Computed values

Within r2SCAN meta-GGA, Ni₄Ta (R3̄m) is found to have a crystallographic density D_x of 11.22 g/cm³, a mean NN distance of 2.491 Å, an a of 2.632 Å, a lattice parameter c of 30.79 Å and a mean distance between the tantalum site and the 12 closest atoms of 2.664 Å.
Ga₅Ni₂Sc₅ (C2/m) was studied in r2SCAN meta-GGA, where its crystallographic density D_x equals 5.51 g/cm³.
Within r²SCAN+rVV10, amorphous Ge10Te90 oxide (remark: a learned potential made the glass) is found to have a mass density ρ_m of 5.55 g/cm³.
Co₁₂Fe₃W₂Y₂ (R3̄m) was studied in r2SCAN meta-GGA, where its crystallographic density D_x equals 9.37 g/cm³, its energy relative to the most stable decomposition products equals 135 meV atom⁻¹, its cohesive energy E_c equals 4.97 eV/atom and its density of states at the Fermi level equals 0.84 per eV per atom.
CuLaBaTe₃ (Pnma) was studied in r²SCAN+rVV10, where its crystallographic density D_x equals 5.98 g/cm³, its energy relative to the most stable decomposition products equals -3 meV atom⁻¹ and its cohesive energy E_c equals 4.52 eV/atom.
Within r2SCAN meta-GGA, Sr3Ca5Ru2N8 (P1) is found to have a crystallographic density D_x of 4.428 g/cm³, a mean NN distance of 2.159 Å, an a of 6.143 Å, a b of 6.158 Å, a lattice parameter c of 8.772 Å and an average distance between Ca and its 4 nearest neighbours of 2.479 Å.
a-HfYOxNy (Hf:Y = 79:21, O:N = 56:44) was studied in r²SCAN+rVV10 (remark: a learned potential made the glass), where its dens. equals 8.806 g/cm³, its elastic modulus (E) equals 149.083 GPa, its mean cationic coordination number ⟨CN⟩ equals 5.794, its average bond length equals 2.168 Å and its energy of formation ΔE_f equals -2.816 eV/atom.
As measured, Ti2O3 (R-3c) has a cohesive energy of 6.7 eV per atom (heat of atomization of crystalline solid). As measured, Ti2O3 (corundum, R-3c) has a density of 4486 kg/m³, or 4.486 g/cm³ (calculated density). Within r2SCAN meta-GGA, Th2S3-type Ti₂O₃ is found to have a crystallographic density D_x of 5.31 g/cm³, an energy relative to the most stable decomposition products of -19 meV atom⁻¹ and a cohesive energy E_c of 6.73 eV/atom.
Within r²SCAN+rVV10, VAu₂BaSe₄ (I222) is found to have a crystallographic density D_x of 6.93 g/cm³.
CuFeC (R3̄m) was studied in r2SCAN meta-GGA, where its crystallographic density D_x equals 6.00 g/cm³, its energy relative to the most stable decomposition products equals 257 meV atom⁻¹, its cohesive energy E_c equals 5.13 eV/atom and its density of states at the Fermi level equals 0.38 per eV per atom.
Within r2SCAN meta-GGA, Cu₇₂OsSi₂₃ (P6̄m2) is found to have a crystallographic density D_x of 8.02 g/cm³, an energy relative to the most stable decomposition products of 63 meV atom⁻¹, a cohesive energy E_c of 4.15 eV/atom and a density of states at the Fermi level of 0.28 per eV per atom.
Within r2SCAN meta-GGA, Mg₃La₂N₄ (R3̄m) is found to have a crystallographic density D_x of 4.90 g/cm³, an energy relative to the most stable decomposition products of 71 meV atom⁻¹ and a cohesive energy E_c of 4.69 eV/atom.